First-principles data

formula	symmetry	system	functional	remark	result
Y2RhAs	Amm2, no. 38	-	DFT-r2SCAN	-	volume-normalized absorption cross section of a small nanosphere in water (400–700 nm) 14 μm²/μm³; volume-normalized absorption cross section of a small nanosphere in water (700–1350 nm) 5.5 μm²/μm³
Na2SeS	P63mc	+1.6% biaxial strain in the (10-10) plane, other dimensions held	LMBJ	-	conduction-band effective mass 0.62 m_0
C42H30N2O2	P-1	-	r2SCAN+rVV10	-	nearest-neighbour H–O distance 0.98 angstrom; nearest-neighbour C–H distance 1.08 angstrom; C–C nearest-neighbor distance 1.21 angstrom; N–N nearest-neighbor distance 1.26 angstrom; nearest-neighbour C–O distance 1.43 angstrom
LaRh2Ge	Cmcm, no. 63	-	DFT-r2SCAN	-	average Bader volume of La 21.0 Å³; average Bader volume of Rh 20.8 Å³; average Bader volume of Ge 15.7 Å³
Ni5InAl2	I4/mmm, no. 139	-	DFT-r2SCAN	-	formation energy from the elements -0.4 eV per atom
Ge4SnC3	P3m1, no. 156	-	DFT (LDA)	-	lowest Γ-point phonon frequency excluding acoustic modes (imaginary reported as negative) 62.01 cm-1
orthorhombic beryllium silicon nitride	-	-	an optimally tuned hybrid (PBE-based)	-	calculated optimally tuned hybrid-functional separation between the lowest direct gap and the fundamental gap 0.17 eV; short-range HFX fraction α_SR (tuned) 29.8 %; spread of the Wannier function used for tuning 1.22 Å²
ScMg2HfPd4	R-3m, no. 166	-	DFT-r2SCAN	-	formation energy from the elements -0.8 eV per atom
BiInTeS2	P21/m, no. 11	antisite S on the Te sublattice (S_Te)	r2SCAN+rVV10 with HSE06 band edges	further charges may be stable	(2+/0) defect level above the top of the valence band 0.39 eV; (2+/0) defect level below the bottom of the conduction band 1.22 eV
NiPtHfO6	P42nm, no. 102	-	r2SCAN+U	-	average phonon frequency 359 cm-1; Debye temperature Θ_D based on the mean phonon frequency ⟨ω⟩ 690 K; maximum phonon gap 69 cm-1; energy of zero-point lattice vibrations 66.9 meV atom⁻¹; c_v at 298 K 0.323 J/g·K
YGaO3	C2/c, no. 15	(1 1 0) surface, O termination above Y, from the bulk band edges	DFT-HSE06	-	surface electron affinity (EA) 2.3 eV
LaLi2Au3	P4/mmm, no. 123	-	MS-B86bl	-	formation energy from the elements -0.6 eV per atom
melt-quenched amorphous Ga19Sb24Se50S7	-	-	r2SCAN with HSE06's shift	a learned potential made the glass; this method failed a lab check: Tauc gap, between like materials	calculated Tauc bandgap E_g 1.315 eV
Au8Ag3	-	(100)-cut slab, t_film ≈ 13 Å, surface ∥ parent {510}_cubic, outermost Au → Cu	WC	-	E_vac − E_F 4.6 eV
Sc5IrPt4	P4/mmm, no. 123	-	DFT-r2SCAN	-	interband imaginary permittivity ε″ at 0.5 eV 54; interband imaginary permittivity ε″ at 0.75 eV 18; interband imaginary permittivity ε″ at 1 eV 18; interband imaginary permittivity ε″ at 1.25 eV 11; interband imaginary permittivity ε″ at 1.5 eV 8.6; interband imaginary permittivity ε″ at 2 eV 7.1
RuGe4P4	P1, no. 1	-	DFT-r2SCAN	-	elastic modulus c24 28.6 GPa; elastic modulus c25 -16.0 GPa; elastic modulus c26 -10.9 GPa; elastic modulus c34 -10.9 GPa; elastic modulus c35 15.4 GPa; elastic modulus c36 4.6 GPa
Ga2SbSe4	P4/nnc, no. 126	P dopant on a Se site (P_Se), under the most favorable growth conditions for the defect	r2SCAN+rVV10 with HSE06 band edges	-	defect formation enthalpy with the Fermi energy at midgap 0.46 eV
Pd8Sb2Te	C2/m, no. 12	-	DFT-r2SCAN	-	average Bader volume of Pd 16.8 Å³; average Bader volume of Sb 17.0 Å³; average Bader volume of Te 19.6 Å³
Sc4C3	I-43d, no. 220	-	DFT-HSE06	-	formation energy from the elements -0.6 eV per atom
ordered BeSn0.5Ge0.5P2	I-4, no. 82	(2 1 3) surface	DFT-r2SCAN	may be polar	surface energy γ 1.2 J m-2
Fr2PtH2	I4/mmm	-	DFT-HSE06	-	calculated direct band gap 2.07 eV; calculated E_gap with SO coupling 1.79 eV; calculated SOC-corrected minimum direct gap 1.81 eV
cubic V3Sn(110) grown on cubic In2O3(110)	-	-	r2SCAN+rVV10	this method failed a lab check: work of separation	W_sep 4.39 J m-2
In4GaSn	C2/m, no. 12	-	DFT-r2SCAN	-	bare conduction-electron plasma energy E_p 5.51 eV; minimum unscreened plasma energy over polarizations 4.93 eV; lowest bulk plasmon energy 11.65 eV; −Re(ε)/Im(ε) at a wavelength of 633 nm 1.2; solar absorptance of an opaque sample 18 %; visible light transmission (VLT) through a 10 nm film 12 %
Y2C3N6	C2/m, no. 12	-4.5% isotropic strain within the (001) plane	PET-OMAD-S (machine-learned potential)	-	volume per atom 12 A^3/atom
zinc-blende gallium arsenide	F-43m, no. 216	B dopant on a Ga site adjacent to an In dopant on a Ga site (B_Ga–In_Ga)	DFT-HSE06	shallow levels aren't counted	sole stable charge state q 0 e
Cs3VBr6	R-3c	-	r2SCAN+U+rVV10 shifted to the HSE06 gap	-	n(0) 1.72; high-frequency dielectric constant 2.97; refractive index n (λ = 589 nm) 1.77; Δn (long-wavelength limit) 0.010; birefringence value (Δn) at λ = 589 nm 0.011; Abbe coefficient 21
Mn2Ga2Se5	-	sheet, two layers, parallel, Se over a deeper Se	DFT-r2SCAN	-	N(E) within ~0.2 eV of E_F 0.056 states/eV per atom; largest atomic spin magnetic moment 4.526 Bohr magnetons
Nb2S	C2/m, no. 12	-	DFT-r2SCAN	-	interband imaginary permittivity ε″ at 0.5 eV 80; interband imaginary permittivity ε″ at 0.75 eV 54; interband imaginary permittivity ε″ at 1 eV 43; interband imaginary permittivity ε″ at 1.25 eV 33; interband imaginary permittivity ε″ at 1.5 eV 29; interband imaginary permittivity ε″ at 2 eV 22
Cu8NiGa7O16	P1, no. 1	-	DFT-r2SCAN	-	crystallographic density D_x 5.83 g cm⁻³; formation energy with respect to competing phases 168 meV atom⁻¹; cohesive energy per atom 4.44 eV per atom
EuLuAgTe3	Cmcm, no. 63	-	r2SCAN+rVV10	-	energy above the hull (EAH) 27 meV atom⁻¹; cohesive energy per atom 4.27 eV per atom; crystallographic density D_x 7.77 g cm⁻³; formation energy E_f calculated with spin–orbit coupling (SOC) -1.311 eV per atom
melt-quenched amorphous Ag11Sb33Te17S39	-	-	r2SCAN+rVV10	a learned potential made the glass; this method failed its lab check; its conductivities tend to be low	Allen-Feldman thermal conductivity at 600 K 0.176 W m⁻¹ K⁻¹
Ba2AgZn4Si3	P-4m2, no. 115	-	DFT-r2SCAN	-	average interband contribution to Im(ε) in the 800–2500 nm range 22